Computed values

- LaRh3In4 (Im-3m): PBEsol+DMFT Sommerfeld constant 29.896 mJ/(mol K²)
- CuFeGe$_{2}$Ni (Pmma, #51): r2SCAN meta-GGA energy above the ground-state hull 40 meV atom⁻¹, cohesive energy of the solid 4.28 eV atom⁻¹, density of states at the Fermi level 0.39 per eV per atom, Sommerfeld parameter γ from the bare DOS at E$_{F}$ 4.60 mJ/(mol K²), D$_{calc}$ 8.18 g/cm^3
- CoCu$_{2}$Sc$_{3}$(101) (P4/mmm, #123), 9.0-Å-thick slab: PBEsol+DMFT Sommerfeld constant 14.574 mJ/(mol K²)
- Ga$_{2}$Ti (Cmmm, #65), -2.4% axial strain in the [010] direction: PBEsol+DMFT Sommerfeld constant 2.976 mJ/(mol K²)
- PdSiTi (Pnma, #62): PBEsol+DMFT Sommerfeld constant 0.984 mJ/(mol K²)
- Ta2Ni (Fmmm): PBEsol+DMFT Sommerfeld constant 7.104 mJ/(mol K²)
- Al$_{3}$RhSc$_{4}$ (P4/mmm, #123): r2SCAN meta-GGA energy above the ground-state hull 28 meV atom⁻¹, cohesive energy of the solid 4.66 eV atom⁻¹, density of states at the Fermi level 0.43 per eV per atom, Sommerfeld parameter γ from the bare DOS at E$_{F}$ 8.08 mJ/(mol K²), D$_{calc}$ 4.07 g/cm^3
- AgInZr$_{2}$ (I4/mmm, #139): r2SCAN meta-GGA energy above the ground-state hull 52 meV atom⁻¹, cohesive energy of the solid 4.39 eV atom⁻¹, density of states at the Fermi level 0.62 per eV per atom, Sommerfeld parameter γ from the bare DOS at E$_{F}$ 5.84 mJ/(mol K²), D$_{calc}$ 8.00 g/cm^3
- CdMg$_{4}$Te$_{5}$ (P3m1, #156): r²SCAN+rVV10 heat capacity at 50 K and constant volume 102 J/(mol K), heat capacity at 100 K and constant volume 169 J/(mol K), heat capacity at 200 K and constant volume 221 J/(mol K), heat capacity at 298 K and constant volume 236 J/(mol K), heat capacity at 600 K and constant volume 246 J/(mol K), heat capacity at 1000 K and constant volume 248 J/(mol K)
- CoTi$_{3}$Zn$_{2}$(110) (P4/mmm, #123), 8.5-Å-thick slab: PBEsol+DMFT Sommerfeld constant 34.638 mJ/(mol K²)
- AgInS$_{2}$ (P3m1, #156): r2SCAN meta-GGA S(298.15 K) 155.76 J/(mol K)
- CrMn$_{2}$Te$_{6}$Ti (R3, #146): r²SCAN+rVV10 energy above the ground-state hull 57 meV atom⁻¹, cohesive energy of the solid 3.60 eV atom⁻¹, density of states at the Fermi level 0.35 per eV per atom, Sommerfeld parameter γ from the bare DOS at E$_{F}$ 8.3 mJ/(mol K²), D$_{calc}$ 6.23 g/cm^3, formation energy per atom including spin-orbit coupling -0.536 eV atom⁻¹
- Co$_{12}$Eu$_{2}$P$_{7}$ (P-6, #174): r2SCAN meta-GGA energy above the ground-state hull 3 meV atom⁻¹, cohesive energy of the solid 4.66 eV atom⁻¹, density of states at the Fermi level 0.41 per eV per atom, Sommerfeld parameter γ from the bare DOS at E$_{F}$ 20.4 mJ/(mol K²), D$_{calc}$ 8.04 g/cm^3
- GeV$_{6}$W (Amm2, #38): r2SCAN meta-GGA energy above the ground-state hull 50 meV atom⁻¹, cohesive energy of the solid 5.15 eV atom⁻¹, density of states at the Fermi level 0.97 per eV per atom, Sommerfeld parameter γ from the bare DOS at E$_{F}$ 18.32 mJ/(mol K²), D$_{calc}$ 8.57 g/cm^3, formation energy per atom including spin-orbit coupling -0.167 eV atom⁻¹
- Ca$_{2}$CoNPd (P4/mmm, #123): r2SCAN meta-GGA energy above the ground-state hull 42 meV atom⁻¹, cohesive energy of the solid 4.22 eV atom⁻¹, density of states at the Fermi level 0.08 per eV per atom, Sommerfeld parameter γ from the bare DOS at E$_{F}$ 0.95 mJ/(mol K²), D$_{calc}$ 4.89 g/cm^3
- Fe$_{4}$MnSi$_{2}$V (R-3m, #166): r2SCAN meta-GGA energy above the ground-state hull 41 meV atom⁻¹, cohesive energy of the solid 4.76 eV atom⁻¹, density of states at the Fermi level 0.33 per eV per atom, Sommerfeld parameter γ from the bare DOS at E$_{F}$ 6.24 mJ/(mol K²), D$_{calc}$ 7.40 g/cm^3
- farringtonite Mg$_{3}$O$_{8}$P$_{2}$ (P2$_{1}$/c, #14): r2SCAN meta-GGA heat capacity at 50 K and constant volume 20 J/(mol K), heat capacity at 100 K and constant volume 72 J/(mol K), heat capacity at 200 K and constant volume 156 J/(mol K), heat capacity at 298 K and constant volume 208 J/(mol K), heat capacity at 600 K and constant volume 280 J/(mol K), heat capacity at 1000 K and constant volume 306 J/(mol K) [experiment: heat capacity = 213.47 J/(mol K) (298 K)]
- CoNiAl5 (R3m): PBEsol+DMFT Sommerfeld constant 13.125 mJ/(mol K²)
- Ir$_{8}$Mg$_{3}$Sc (P3m1, #156): r2SCAN meta-GGA energy above the ground-state hull 0.0 meV atom⁻¹, cohesive energy of the solid 5.98 eV atom⁻¹, density of states at the Fermi level 0.57 per eV per atom, Sommerfeld parameter γ from the bare DOS at E$_{F}$ 16.1 mJ/(mol K²), D$_{calc}$ 14.09 g/cm^3, formation energy per atom including spin-orbit coupling -0.476 eV atom⁻¹
- Au$_{3}$GaIn$_{2}$ (Cmcm, #63): r2SCAN meta-GGA energy above the ground-state hull 9 meV atom⁻¹, cohesive energy of the solid 3.23 eV atom⁻¹, density of states at the Fermi level 0.33 per eV per atom, Sommerfeld parameter γ from the bare DOS at E$_{F}$ 4.68 mJ/(mol K²), D$_{calc}$ 11.83 g/cm^3, formation energy per atom including spin-orbit coupling -0.264 eV atom⁻¹
- AgHf$_{4}$In$_{5}$ (P4/mmm, #123): r2SCAN meta-GGA energy above the ground-state hull 23 meV atom⁻¹, cohesive energy of the solid 4.24 eV atom⁻¹, density of states at the Fermi level 0.50 per eV per atom, Sommerfeld parameter γ from the bare DOS at E$_{F}$ 11.7 mJ/(mol K²), D$_{calc}$ 11.02 g/cm^3, formation energy per atom including spin-orbit coupling -0.209 eV atom⁻¹
- BiC$_{2}$SbY$_{4}$ (P-6m2, #187): r2SCAN meta-GGA energy above the ground-state hull 94 meV atom⁻¹, cohesive energy of the solid 5.34 eV atom⁻¹, density of states at the Fermi level 0.29 per eV per atom, Sommerfeld parameter γ from the bare DOS at E$_{F}$ 5.52 mJ/(mol K²), D$_{calc}$ 6.56 g/cm^3, formation energy per atom including spin-orbit coupling -0.768 eV atom⁻¹
- B$_{3}$CoCr (Cmcm, #63): r2SCAN meta-GGA energy above the ground-state hull 6 meV atom⁻¹, cohesive energy of the solid 5.68 eV atom⁻¹, density of states at the Fermi level 0.36 per eV per atom, Sommerfeld parameter γ from the bare DOS at E$_{F}$ 4.20 mJ/(mol K²), D$_{calc}$ 6.21 g/cm^3
- Zr6PtGa (Pm-3): r2SCAN meta-GGA energy above the ground-state hull 42 meV atom⁻¹, cohesive energy of the solid 5.80 eV atom⁻¹, density of states at the Fermi level 1.13 per eV per atom, Sommerfeld parameter γ from the bare DOS at E$_{F}$ 21.20 mJ/(mol K²), D$_{calc}$ 8.27 g/cm^3, formation energy per atom including spin-orbit coupling -0.474 eV atom⁻¹
- Ag$_{2}$Co$_{3}$La$_{8}$ (P2/m, #10): r2SCAN meta-GGA energy above the ground-state hull 94 meV atom⁻¹, cohesive energy of the solid 3.98 eV atom⁻¹, density of states at the Fermi level 0.86 per eV per atom, Sommerfeld parameter γ from the bare DOS at E$_{F}$ 26.5 mJ/(mol K²), D$_{calc}$ 6.41 g/cm^3
- HfTi3N (Pmn21): r2SCAN meta-GGA energy above the ground-state hull 53 meV atom⁻¹, cohesive energy of the solid 5.88 eV atom⁻¹, density of states at the Fermi level 0.59 per eV per atom, Sommerfeld parameter γ from the bare DOS at E$_{F}$ 6.95 mJ/(mol K²), D$_{calc}$ 7.18 g/cm^3, formation energy per atom including spin-orbit coupling -0.842 eV atom⁻¹
- a-In$_{28.8}$Al$_{8.9}$Zn$_{2.8}$O$_{59.4}$: r²SCAN+rVV10 (remark: a learned potential made the glass) phonon entropy at room temperature 2.48 k_B per atom, ZPVE 66.3 meV atom⁻¹
- NiSrZn$_{2}$ (R3m, #160): r2SCAN meta-GGA energy above the ground-state hull 19 meV atom⁻¹, cohesive energy of the solid 2.58 eV atom⁻¹, density of states at the Fermi level 0.52 per eV per atom, Sommerfeld parameter γ from the bare DOS at E$_{F}$ 4.96 mJ/(mol K²), D$_{calc}$ 5.52 g/cm^3
- MoSi2-type AlCr$_{2}$: PBEsol+DMFT Sommerfeld constant 9.867 mJ/(mol K²)
- HfMgSc$_{2}$ (R-3m, #166): r2SCAN meta-GGA energy above the ground-state hull 49 meV atom⁻¹, cohesive energy of the solid 4.01 eV atom⁻¹, density of states at the Fermi level 0.72 per eV per atom, Sommerfeld parameter γ from the bare DOS at E$_{F}$ 6.76 mJ/(mol K²), D$_{calc}$ 5.13 g/cm^3, formation energy per atom including spin-orbit coupling 0.024 eV atom⁻¹
- Al$_{2}$Co$_{4}$NbTa (P4/mmm, #123): PBEsol+DMFT Sommerfeld constant 45.376 mJ/(mol K²)
- AgPdSnS4 (Imma): r2SCAN meta-GGA energy above the ground-state hull 19 meV atom⁻¹, cohesive energy of the solid 3.52 eV atom⁻¹, density of states at the Fermi level 0.26 per eV per atom, Sommerfeld parameter γ from the bare DOS at E$_{F}$ 4.27 mJ/(mol K²), D$_{calc}$ 5.26 g/cm^3, formation energy per atom including spin-orbit coupling -0.364 eV atom⁻¹